Calculated properties

At the r2SCAN+rVV10 level, LaAcN₂ (space group No. 33) shows a unit cell volume (16 atoms) of 370.1 Å³.

According to PET-MAD-S 1.6 (machine-learned potential), CsSiH (space group P2$_1$/m) has a unit cell volume of 162.4 Å³ and a number of atoms in the cell of 6.

According to PBE+U, Ti3VO6 (space group Cmmm) has a unit cell volume of 225.0 Å³ and a number of atoms in the cell of 20.

At the MACE-MPA-0 (machine-learned potential) level, copper rhodium fluoride (CuRhF$_6$) (space group P$\bar{3}$1c) shows a unit cell volume of 202.9 Å³ and a number of atoms in the cell of 16.

At the rVV10 level, B19 AuTi martensite shows a unit cell volume of 70.02 Å³ and a number of atoms in the cell of 4.

At the DFT-PBEsol level, samarium sulfide (SmS$_2$) (space group P2$_1$/c) shows a unit cell volume (Z = 4) of 242.6 Å³ and a volume per atom of 20.21 Å³.

At the LAK level, cesium lead fluoride (CsPbF$_3$) (space group R3c) shows a unit cell volume (hexagonal axes) of 667.4 Å³, a number of atoms in the cell of 30 and a volume per atom of 22.25 Å³.

According to DFT-PBE, nickel cobalt oxide (NiCoO$_2$) (space group R$\bar{3}$m) has a unit cell volume (hexagonal axes) of 116.9 Å³ and a number of formula units Z of 3.